r2SCAN run on BiMg2SbO6 in R3 finished: energy separation between the two highest valence bands = 1.33 eV
r2SCAN run on Fr2KZrOF5 in I4mm finished: energy separation between the two highest valence bands = 0.00 eV
r2SCAN run on Na2Ge2S5 in Cmcm finished: energy separation between the two highest valence bands = 0.00 eV
r²SCAN+rVV10 run on TlSrSeBr in R3m finished: energy separation between the two highest valence bands = 0.50 eV
r²SCAN+rVV10 run on LiAg2AsSe4 in I-4 finished: energy separation between the two highest valence bands = 0.08 eV
r²SCAN+rVV10 run on BaMgS2 in P4/nmm finished: energy separation between the two highest valence bands = 0.00 eV
r²SCAN+rVV10 run on C10H9BrClNO2 in P21 finished: energy separation between the two highest valence bands = 0.00 eV
r²SCAN+rVV10 run on LiAu3ZrTe4 in P-43m finished: energy separation between the two highest valence bands = 0.00 eV
r2SCAN run on AgGa5S8 in P-42m finished: energy separation between the two highest valence bands = 0.00 eV